Computed values

Compound	Symmetry	Case	observed	Functional	Result
MnPdAs	Pm, #6	-	-	DFT (r2SCAN)	energy above hull 93 meV/atom; cohesive energy 3.76 eV/atom; states at Fermi level 0.32 per eV per atom; unenhanced Sommerfeld coefficient 2.25 mJ/(mol K²); density 8.28 g/cm³
Ho3In5	Cmcm, #63	-	-	DFT (r2SCAN)	energy above hull 0.0 meV/atom; states at Fermi level 0.45 per eV per atom; unenhanced Sommerfeld coefficient 8.40 mJ/(mol K²); density 8.79 g/cm³
Bi3In3Se8	R-3m	-	-	r2SCAN+rVV10	isochoric heat capacity (50 K) 188 J/(mol K); isochoric heat capacity (100 K) 287 J/(mol K); isochoric heat capacity (200 K) 332 J/(mol K); isochoric heat capacity (298 K) 342 J/(mol K); isochoric heat capacity (600 K) 347 J/(mol K); isochoric heat capacity (1000 K) 349 J/(mol K)
kagome-staircase Ni3V2O8	-	-	-	r2SCAN+U	vibrational entropy (50 K) 8 J/(mol K); vibrational entropy (100 K) 43 J/(mol K); vibrational entropy (200 K) 138 J/(mol K); vibrational entropy (298 K) 222 J/(mol K); vibrational entropy (600 K) 412 J/(mol K); vibrational entropy (1000 K) 568 J/(mol K)
Y5Cu2Te	I4/mcm, #140	-	-	DFT (r2SCAN)	energy above hull 13 meV/atom; cohesive energy 4.34 eV/atom; states at Fermi level 0.57 per eV per atom; unenhanced Sommerfeld coefficient 10.80 mJ/(mol K²); density 5.71 g/cm³; formation energy with spin-orbit coupling -0.508 eV/atom
zincblende AlAs	F-43m, #216	-	heat capacity 46 J/(mol K) (single crystal)	DFT (r2SCAN)	isochoric heat capacity (50 K) 9.8 J/(mol K); isochoric heat capacity (100 K) 22.8 J/(mol K); isochoric heat capacity (200 K) 38.2 J/(mol K); isochoric heat capacity (298 K) 43.8 J/(mol K); isochoric heat capacity (600 K) 48.2 J/(mol K); isochoric heat capacity (1000 K) 49.2 J/(mol K)
LaRhP	I41md	-2.4% uniaxial strain along [110]	-	PBEsol+DMFT	electronic heat capacity coefficient γ 3.759 mJ/(mol K²)
Sr3Pd7Pt2	R-3m, #166	-	-	DFT (r2SCAN)	energy above hull 69 meV/atom; cohesive energy 4.33 eV/atom; states at Fermi level 0.92 per eV per atom; unenhanced Sommerfeld coefficient 26.2 mJ/(mol K²); density 9.97 g/cm³; formation energy with spin-orbit coupling -0.535 eV/atom